Simulation summary

Within r²SCAN+rVV10 shifted to the HSE06 gap, Cl3 Ga1 Hg1 (P21, no. 4) is found to have a RI (long-wavelength limit) of 2.05, a clamped-ion dielectric permittivity ε(∞) of 4.20, a RI at 589 nm of 2.13, an optical birefringence (λ → ∞) of 0.267, a birefringence at a wavelength of 589 nm of 0.340 and an Abbe coefficient of 18.

Within r2SCAN, Ba1 F7 Nb1 (P21/m, no. 11) is found to have a bulk modulus of 45 GPa.